Rh₂Co₃Al₅ [P6̄m2] was studied in PBE, where its unit cell volume equals 140.1 Å³, its number of atoms in the cell equals 10 and its volume per atom equals 14.01 Å³.